First-principles data

Co2 K1 Li1 O4 in R-3m, no. 166 by DFT-PBEsol => wavenumber of the strongest IR band 528 1/cm, maximum IR mode intensity 1864 km/mol per formula unit, volume-normalized sum of all IR mode intensities 46.58 km/mol per Å³, strength of the most intense infrared absorption line normalised to the summed strength of all lines 54 %, maximum phonon frequency ω_max at the Gamma point (no NAC) 599 1/cm